orthorhombic RhCu$_{3}$Al$_{6}$ (Pnnm, No. 58) by r²SCAN → color coordinate L* 82, a* (CIELAB colour) -5, CIE b* 0.00, C* (CIELAB color) 5
monoclinic Ni$_{2}$Al$_{5}$ (C2/c, No. 15) by r²SCAN → color coordinate L* 84, a* (CIELAB colour) 0.00, CIE b* 1, C* (CIELAB color) 1